formula & symmetry & functional & cell volume V [Å³] & number of atoms in the cell \\
\hline
SnTe$_{2}$Zn & P6$_{3}$mc & PET-OMat-S (machine-learned potential) & 297.9 & 8 \\